Computed values

When strontium rhodium germanide (SrRhGe3) (No. 107) is calculated with DFT-r2SCAN, the pressure shift rate of the highest-frequency vibrational mode is 5.1 cm-1/GPa, the Gruneisen parameter of the highest phonon mode is 1.94, the lowest Grüneisen parameter among modes from 50 cm-1 upward is 1.3 and the volumetric elastic modulus is 89 GPa.
When Ba3CrN3 (P63/m) is calculated with DFT-r2SCAN, the pressure shift rate of the highest-frequency vibrational mode is 2.3 cm-1/GPa, the Gruneisen parameter of the highest phonon mode is 0.08, the lowest Grüneisen parameter among modes from 50 cm-1 upward is -0.05 and the volumetric elastic modulus is 28 GPa.
When RhGa3 (P42/mnm) is calculated with DFT-r2SCAN, the pressure shift rate of the highest-frequency vibrational mode is 7.4 cm-1/GPa, the Gruneisen parameter of the highest phonon mode is 2.56, the lowest Grüneisen parameter among modes from 50 cm-1 upward is -2.5 and the volumetric elastic modulus is 104 GPa.
We ran DFT-r2SCAN on tetragonal tungsten disilicide (No. 139) and found that its pressure shift rate of the highest-frequency vibrational mode is 2.4 cm-1/GPa, its Gruneisen parameter of the highest phonon mode is 1.23, its lowest Grüneisen parameter among modes from 50 cm-1 upward is 1.23 and its volumetric elastic modulus is 233 GPa. Experimentally, it has a bulk modulus of 222 GPa.